formula & space group & method & double refraction & refractive index (RI) \\
\hline
TlNaCO$_3$ & No. 12 & r²SCAN, of the electrons alone & 0.335 & 1.930 \\
SnICl & No. 14 & r²SCAN, of the electrons alone, at long wavelengths & 0.093 & 2.402 \\
NaAsS$_2$ & No. 15 & r²SCAN, of the electrons alone, at long wavelengths & 0.999 & 2.594 \\
Zr7O9F10 & Pbam & r²SCAN, of the electrons alone, at long wavelengths & 0.191 & 1.870 \\
HgNa$_4$Sb$_2$ & No. 166 & r²SCAN, of the electrons alone, at long wavelengths & 0.779 & 2.510 \\
BiK$_2$CsF$_6$ & No. 47 & HSE06, of the electrons alone, at long wavelengths & 0.048 & 1.500 \\
Cs$_2$CF$_6$ & No. 225 & HSE06, of the electrons alone, at long wavelengths & 0.000 & 1.420 \\